DFT results

compound & space group & case & method & remark & result \\
\hline
Sc₂Rh₅B₄ & Fmmm & - & DFT-r2SCAN & - & energy of formation -0.71 eV per atom \\
CsFeBr₄ & Pnma & - & r²SCAN+U+rVV10 and HSE06 & has imaginary modes & electronic permittivity 3.16; refractive index 1.78; birefringence 0.005; reflectance below the gap 0.078; electronic polarisability 22.0 Å³ per formula unit; highest polar longitudinal frequency 318 cm-1 \\
corundum-type indium(III) oxide & R-3c & electrons in the conduction band & r²SCAN with spin–orbit coupling & - & highest power factor over relaxation time (300 K) 1.8 ×10¹⁰ W/(m K² s); highest power factor over relaxation time (600 K) 4.9 ×10¹⁰ W/(m K² s); highest power factor over relaxation time (900 K) 8.9 ×10¹⁰ W/(m K² s) \\
BaB₂Se₆ & Cmce & P at the Se position, Wyckoff position 16g (0.21, 0.19, 0.59) & r²SCAN with HSE06 band edges & - & unpaired electrons (charge +1) 0.00; unpaired electrons (charge 0) 1; unpaired electrons (charge -1) 0.00 \\